Cs2Pu2F7 [#65] | r²SCAN+U | site moments (Pu): 4.83 μB
Gd3CmZr4O14 [#166] | r²SCAN | site moments (Gd): 6.86 μB | site moments (Cm): -6.40 μB
YScCo2Ge2 [#164] | r²SCAN | site moments (Y): -0.09 μB | site moments (Sc): -0.12 μB | site moments (Co): 1.26 μB | site moments (Ge): 0.04 μB
BaEu2PtO5 [#117] | r²SCAN | site moments (Eu): 6.08 μB | site moments (Pt): -0.14 μB
Li3Y2NpTe6 [C2/m] | r²SCAN+rVV10 | site moments (Np): 3.83 μB
ScMnRhPd [#216] | r²SCAN | site moments (Sc): -0.05 μB | site moments (Mn): 4.14 μB | site moments (Rh): 0.36 μB | site moments (Pd): 0.17 μB
Hf4CoRu3 [#47] | r²SCAN | site moments (Co): 1.49 μB
K6EuI8 [#225] | r²SCAN+rVV10 | site moments (Eu): 6.94 μB
MnHfTe4 [P2/m] | r²SCAN+rVV10 | site moments (Mn): 3.75 μB | site moments (Hf): 0.04 μB
BaAgF6 [#166] | r²SCAN | site moments (Ag): 0.46 μB | site moments (F): 0.08 μB
CsFe2PdBr8 [#1] | r²SCAN+U+rVV10 | site moments (Pd): -0.98 μB
Ba2PaPuO6 [#14] | r²SCAN | site moments (Pa): 0.04 μB | site moments (Pu): 4.34 μB
Zn2NpO2(PO4)2 [#12] | r²SCAN | site moments (Np): 0.86 μB
Y2NiFeO6 [#14] | r²SCAN+U | site moments (Ni): 1.47 μB | site moments (Fe): 3.72 μB
FePd2 [#164] | r²SCAN | site moments (Fe): 3.31 μB | site moments (Pd): 0.31 μB
LaCeBr6 [P-6] | r²SCAN+U | site moments (Ce): 1.00 μB